Calculated properties

With r²SCAN+rVV10, we obtain for NaCu2VSe4 in Ama2 a unit-cell volume of 737.6 Å³ and a number of formula units Z of 4.
With DFT (r2SCAN), we obtain for PtIr in #51 a volume of the unit cell (4 atoms) of 59.32 Å³.
Calculations on Fe2Pd3Au in P4/mmm with PET-OMat-S (machine-learned potential) yield a cell volume of 88.64 Å³, a number of formula units Z of 1 and a volume per atom of 14.77 Å³.
With r²SCAN+rVV10, we obtain for GaCu₂Se₂I in #36 a cell volume V (24 atoms) of 554.9 Å³.
With PBE+D3(BJ), we obtain for Mg2BrCl3 in Cm a conventional cell volume of 279.0 Å³, a number of formula units Z of 2 and a volume per atom of 23.25 Å³.
With WC, we obtain for wurtzite GaN in P63mc a cell volume V (4 atoms) of 45.64 Å³.
With vdW-DF-cx, we obtain for SmPd2Al3 in P6/mmm a conventional cell volume of 105.8 Å³ and a number of atoms in the cell of 6.
With PBE+D3(BJ), we obtain for AlPS2Te2 in C2 a unit cell volume (12 atoms) of 341.6 Å³ and a volume per atom of 28.46 Å³.
With PET-OMat-S (machine-learned potential), we obtain for Hg2MgSeTe2 in P3m1 a unit cell volume (6 atoms) of 201.4 Å³.
With OFR2, we obtain for AlAg₇ in #69 a volume of the unit cell (Z = 4) of 529.4 Å³.
Calculations on Hf₃N₂O₃ in #36 with DFT (PBEsol) yield a unit cell volume (32 atoms) of 441.8 Å³.
With r²SCAN+U, we obtain for ScNiNa₂O₄ in #2 a volume of the unit cell (Z = 1) of 86.16 Å³.
Calculations on Ga₂Co₅Mn in #123 with DFT (r2SCAN) yield a unit cell volume of 92.40 Å³ and a number of formula units Z of 1.
With PET-OMAD-S (machine-learned potential), we obtain for titanium monoselenide in #62 a unit-cell volume of 134.6 Å³, a number of atoms in the cell of 8 and a volume per atom of 16.83 Å³.
Calculations on GaCuTeS in #9 with SCAN+rVV10 yield a unit-cell volume (Z = 4) of 355.1 Å³.
With DFT (PBEsol), we obtain for Ni4Co4Si3Ge in Pm a unit cell volume (12 atoms) of 127.8 Å³.
Calculations on Bi₂Pb₅ in #166 with r²SCAN+rVV10 yield a cell volume V (hexagonal axes, Z = 3) of 640.1 Å³.
With hybrid DFT (HSE06), we obtain for B1 indium(III) arsenide a unit cell volume of 183.0 Å³ and a number of atoms in the cell of 8.
With DFT (PBEsol), we obtain for Zn₃GeN in #221 a conventional cell volume (Z = 1) of 69.84 Å³.
Calculations on KSi₂O₄I in #11 with r²SCAN+rVV10 yield a unit-cell volume of 682.2 Å³ and a number of formula units Z of 4.
With PBEsol+U, we obtain for zinc aluminum selenide in #121 a unit cell volume of 326.5 Å³ and a number of formula units Z of 2.
With hybrid DFT (HSE06), we obtain for Ga₄Ba₂Te₅Se₃ in #6 a unit cell volume (14 atoms) of 470.6 Å³ and a volume per atom of 33.61 Å³.
With SevenNet-0+D3(BJ) (machine-learned potential), we obtain for anticotunnite lithium sulphide a volume of the conventional unit cell (Z = 4) of 159.6 Å³.
With PET-OMAD-S (machine-learned potential), we obtain for Ru₂LaB₂ in #70 a volume of the unit cell of 591.6 Å³ and a number of atoms in the cell of 40.